Calculated properties

Within DFT-r2SCAN, chalcopyrite MgGeP2 (+0.8% uniaxial strain along [001]) is found to have a lowest optical phonon frequency at Γ (imaginary shown as negative) of 114.6 cm^-1, a mean electronic dielectric constant ε_∞ of 8.396 and a static refractive index n(0) averaged over directions of 2.897.
Within r2SCAN+D3(BJ), rhombohedral BiInSb2S6 (R3m, #160) is found to have a lowest optical phonon frequency at Γ (imaginary shown as negative) of 18.43 cm^-1.
Within EAM (force field), tetragonal PdPt3 (I4/mmm, #139) is found to have a lowest optical phonon frequency at Γ (imaginary shown as negative) of 105.9 cm^-1.
Within DFT-PBEsol, rhombohedral NaBiSTe (R3m, #160) is found to have a lowest optical phonon frequency at Γ (imaginary shown as negative) of 81.07 cm^-1, a mean electronic dielectric constant ε_∞ of 11.56 and a static refractive index n(0) averaged over directions of 3.400.